First-principles data

Task: estimate the DFT-r2SCAN result for largely disordered BaIr deposited on a-HfO2, interfacial oxygen 4.5 nm⁻² (remark: a learned potential made the glass).
Answer: separated-electrode WF 2.608 eV

Task: estimate the r2SCAN+U result for NiMnO2(OH) in Cmc21.
Answer: ⟨q_Bader⟩(Ni) 1.33 e, ⟨q_Bader⟩(Mn) 1.79 e, ⟨q_Bader⟩(O) -1.25 e and ⟨q_Bader⟩(H) 0.63 e

Task: estimate the r2SCAN+rVV10 result for P-3m1 Ta2C(0001) on P63/mcm Y5Si3(10-10), fit 2.
Answer: work of interfacial separation 3.88 J/m2, shortest nearest-neighbor distance across the interface 2.58 Å and contact potential difference Φ(film) − Φ(substrate) 0.707 eV

Task: estimate the PET-OMat-S (machine-learned potential) result for CaLaAuSSe2 in Cmcm (at 2 GPa).
Answer: average volume per atom 24.2 Å³ per atom

Q: What does DFT-r2SCAN give for monoclinic Cu2Ga2Se3S in C2, #5 (at 600 K)?
A: The κL along a in a single 100 nm grain is 1.8 W m-1 K-1, the intragranular κ_lat along the b axis (grain size 100 nm) is 1.8 W m-1 K-1 and the κL ∥ c (within one 100 nm grain) is 1.7 W m-1 K-1.

Task: estimate the DFT-r2SCAN result for monoclinic Ba2InNpS6 in P21/c, #14.
Answer: theoretical electronic band gap 0.32 eV

Q: What does r2SCAN+rVV10 give for R-3 CaSnF6(01-12) on C2/m MnPS3(001)?
A: The work of interfacial separation is 0.189 J/m2, the shortest nearest-neighbor distance across the interface is 2.87 Å and the interface dipole potential is 0.371 eV.

Task: estimate the r2SCAN+D3(BJ) result for rhombohedral LaYLuAlO6 in R3, #146 (remark: doubtful).
Answer: orientationally averaged effective hole mass (harmonic average) 1.717 m_e